Simulation summary

Sr2CuTeO6 (strontium copper tellurate) [I4/mmm, No. 139]
functional: DFT-HSE06
volume of the unit cell: 251.0 Å³
number of atoms in the cell: 20
volume per atom: 12.55 Å³